Simulation summary

monoclinic CoPt2Se6 [C2/m, No. 12] by r²SCAN+rVV10 -> abs. cross section per particle volume (small sphere in water, 400–700 nm) 12 μm²/μm³, abs. cross section per particle volume (small sphere in water, 700–1350 nm) 4.5 μm²/μm³
orthorhombic NdIrGe [Pnma, No. 62] by DFT (r2SCAN) -> abs. cross section per particle volume (small sphere in water, 400–700 nm) 17 μm²/μm³, abs. cross section per particle volume (small sphere in water, 700–1350 nm) 6.5 μm²/μm³
orthorhombic Zr3TaSi2 [Fmm2, No. 42] by DFT (r2SCAN) -> abs. cross section per particle volume (small sphere in water, 400–700 nm) 13 μm²/μm³, abs. cross section per particle volume (small sphere in water, 700–1350 nm) 4.3 μm²/μm³
orthorhombic PtCu3Au2 [Cmmm, No. 65] by DFT (r2SCAN) -> abs. cross section per particle volume (small sphere in water, 400–700 nm) 21 μm²/μm³, abs. cross section per particle volume (small sphere in water, 700–1350 nm) 4.2 μm²/μm³
monoclinic Hf2RhAu6 [C2/m, No. 12] by DFT (r2SCAN) -> abs. cross section per particle volume (small sphere in water, 400–700 nm) 12 μm²/μm³, abs. cross section per particle volume (small sphere in water, 700–1350 nm) 5.1 μm²/μm³
rhombohedral Zr2IrAl3 [R-3m, No. 166] by DFT (r2SCAN) -> abs. cross section per particle volume (small sphere in water, 400–700 nm) 18 μm²/μm³, abs. cross section per particle volume (small sphere in water, 700–1350 nm) 4.6 μm²/μm³
orthorhombic SrTaO3 [Pnma, No. 62] by DFT (r2SCAN) -> abs. cross section per particle volume (small sphere in water, 400–700 nm) 31 μm²/μm³, abs. cross section per particle volume (small sphere in water, 700–1350 nm) 36 μm²/μm³
cubic Sc2InS4 [Fd-3m, No. 227] by DFT (r2SCAN) -> abs. cross section per particle volume (small sphere in water, 400–700 nm) 4.1 μm²/μm³, abs. cross section per particle volume (small sphere in water, 700–1350 nm) 12 μm²/μm³
YMgAuGa [F-43m] by DFT (r2SCAN) -> abs. cross section per particle volume (small sphere in water, 400–700 nm) 16 μm²/μm³, abs. cross section per particle volume (small sphere in water, 700–1350 nm) 5.6 μm²/μm³
monoclinic Mg6Zn5 [C2/m, No. 12] by DFT (r2SCAN) -> abs. cross section per particle volume (small sphere in water, 400–700 nm) 8.1 μm²/μm³, abs. cross section per particle volume (small sphere in water, 700–1350 nm) 1.8 μm²/μm³
tetragonal La2SnSe [I4_1/amd, No. 141] by r²SCAN+rVV10 -> abs. cross section per particle volume (small sphere in water, 400–700 nm) 17 μm²/μm³, abs. cross section per particle volume (small sphere in water, 700–1350 nm) 8.1 μm²/μm³
tetragonal CaCu6Ga2 [P4/mmm, No. 123] by DFT (r2SCAN) -> abs. cross section per particle volume (small sphere in water, 400–700 nm) 26 μm²/μm³, abs. cross section per particle volume (small sphere in water, 700–1350 nm) 3.1 μm²/μm³
CaTl3 [Pm-3m] by DFT (r2SCAN) -> abs. cross section per particle volume (small sphere in water, 400–700 nm) 17 μm²/μm³, abs. cross section per particle volume (small sphere in water, 700–1350 nm) 1.6 μm²/μm³
monoclinic NbV2W3 [C2/m, No. 12] by DFT (r2SCAN) -> abs. cross section per particle volume (small sphere in water, 400–700 nm) 11 μm²/μm³, abs. cross section per particle volume (small sphere in water, 700–1350 nm) 4.4 μm²/μm³
monoclinic La2Cu2Ga3 [C2/m, No. 12] by DFT (r2SCAN) -> abs. cross section per particle volume (small sphere in water, 400–700 nm) 16 μm²/μm³, abs. cross section per particle volume (small sphere in water, 700–1350 nm) 5.0 μm²/μm³
Sc2Zn15In2 [R-3m] by DFT (r2SCAN) -> abs. cross section per particle volume (small sphere in water, 400–700 nm) 7.3 μm²/μm³, abs. cross section per particle volume (small sphere in water, 700–1350 nm) 3.4 μm²/μm³
tetragonal La2RhIr3Ga4 [P-4m2, No. 115] by DFT (r2SCAN) -> abs. cross section per particle volume (small sphere in water, 400–700 nm) 14 μm²/μm³, abs. cross section per particle volume (small sphere in water, 700–1350 nm) 4.9 μm²/μm³
rhombohedral Ta3NbS8 [R-3m, No. 166] by r²SCAN+rVV10 -> abs. cross section per particle volume (small sphere in water, 400–700 nm) 26 μm²/μm³, abs. cross section per particle volume (small sphere in water, 700–1350 nm) 7.2 μm²/μm³
Hf3GeCN [P-3m1] by DFT (r2SCAN) -> abs. cross section per particle volume (small sphere in water, 400–700 nm) 17 μm²/μm³, abs. cross section per particle volume (small sphere in water, 700–1350 nm) 4.7 μm²/μm³
tetragonal Ti2CrAu [P4/mmm, No. 123] by DFT (r2SCAN) -> abs. cross section per particle volume (small sphere in water, 400–700 nm) 10 μm²/μm³, abs. cross section per particle volume (small sphere in water, 700–1350 nm) 5.5 μm²/μm³
orthorhombic Ti4Co3Zn [Pmmm, No. 47] by DFT (r2SCAN) -> abs. cross section per particle volume (small sphere in water, 400–700 nm) 9.4 μm²/μm³, abs. cross section per particle volume (small sphere in water, 700–1350 nm) 5.7 μm²/μm³
tetragonal ScPdPtCu [I-4m2, No. 119] by DFT (r2SCAN) -> abs. cross section per particle volume (small sphere in water, 400–700 nm) 13 μm²/μm³, abs. cross section per particle volume (small sphere in water, 700–1350 nm) 4.0 μm²/μm³
trigonal Zn6Ga8Al [P-31m, No. 162] by DFT (r2SCAN) -> abs. cross section per particle volume (small sphere in water, 400–700 nm) 4.9 μm²/μm³, abs. cross section per particle volume (small sphere in water, 700–1350 nm) 1.4 μm²/μm³
hexagonal SrNi3Sn2 [P6_3/mmc, No. 194] by DFT (r2SCAN) -> abs. cross section per particle volume (small sphere in water, 400–700 nm) 26 μm²/μm³, abs. cross section per particle volume (small sphere in water, 700–1350 nm) 7.1 μm²/μm³